- CuSnAs (space group P3m1), 119Sn Mössbauer spectrum: DFT-r2SCAN isomeric shift of Sn referred to CaSnO₃ or SnO₂ 3.17 mm/s, tin quadrupole splitting Δ -0.27 mm/s, Sn-site Vzz 3.25 ×10²¹ V/m², asymmetry parameter of the electric field gradient at Sn 0.00
- tetragonal Sc₅Sn₂Sb (space group I4/mcm), 119Sn Mössbauer spectroscopy: DFT-r2SCAN isomeric shift of Sn referred to CaSnO₃ or SnO₂ 1.81 mm/s, tin quadrupole splitting Δ -0.92 mm/s, Sn-site Vzz 10.5 ×10²¹ V/m², asymmetry parameter of the electric field gradient at Sn 0.60
- Nb2Ru5SnB2 (space group P4/mbm), 119Sn Mössbauer spectrum: DFT-r2SCAN isomeric shift of Sn referred to CaSnO₃ or SnO₂ 1.25 mm/s, tin quadrupole splitting Δ -0.75 mm/s, Sn-site Vzz 9.00 ×10²¹ V/m², asymmetry parameter of the electric field gradient at Sn 0.00
- Sn2MoO6 (space group P42/mnm), 119Sn Mössbauer spectrum: DFT-r2SCAN isomeric shift of Sn referred to CaSnO₃ or SnO₂ 0.17 mm/s, tin quadrupole splitting Δ -0.53 mm/s, Sn-site Vzz 6.43 ×10²¹ V/m², asymmetry parameter of the electric field gradient at Sn 0.08
- Ca3AuGa3Sn2 (space group P-62m), 119Sn Mössbauer spectrum: DFT-r2SCAN isomeric shift of Sn referred to CaSnO₃ or SnO₂ 2.01 mm/s, tin quadrupole splitting Δ 2.06 mm/s, Sn-site Vzz -24.8 ×10²¹ V/m², asymmetry parameter of the electric field gradient at Sn 0.00
- Ba2SnS3F2 (space group Pnma), 119Sn Mössbauer spectrum: DFT-r2SCAN isomeric shift of Sn referred to CaSnO₃ or SnO₂ 1.34 mm/s, tin quadrupole splitting Δ 1.43 mm/s, Sn-site Vzz -17.2 ×10²¹ V/m², asymmetry parameter of the electric field gradient at Sn 0.14
- half-Heusler YAuSn, 119Sn Mössbauer spectroscopy: DFT-r2SCAN isomeric shift of Sn referred to CaSnO₃ or SnO₂ 1.74 mm/s, tin quadrupole splitting Δ 0.00 mm/s
- Y5Zn2Sn (space group I4/mcm), 119Sn Mössbauer spectrum: DFT-r2SCAN isomeric shift of Sn referred to CaSnO₃ or SnO₂ 1.70 mm/s, tin quadrupole splitting Δ 0.39 mm/s, Sn-site Vzz -4.73 ×10²¹ V/m², asymmetry parameter of the electric field gradient at Sn 0.00
- cubic LiLaPdSn (space group F4̄3m), 119Sn Mössbauer spectroscopy: DFT-r2SCAN isomeric shift of Sn referred to CaSnO₃ or SnO₂ 1.70 mm/s, tin quadrupole splitting Δ 0.00 mm/s
- cubic La₃SnN (space group Pm3̄m), 119Sn Mössbauer spectroscopy: r2SCAN+rVV10 isomeric shift of Sn referred to CaSnO₃ or SnO₂ 1.76 mm/s, tin quadrupole splitting Δ 0.00 mm/s
- tetragonal ScAgSn₂ (space group P4/mmm), 119Sn Mössbauer spectroscopy: DFT-r2SCAN isomeric shift of Sn referred to CaSnO₃ or SnO₂ 2.21 mm/s, tin quadrupole splitting Δ -1.59 mm/s, Sn-site Vzz 18.3 ×10²¹ V/m², asymmetry parameter of the electric field gradient at Sn 0.53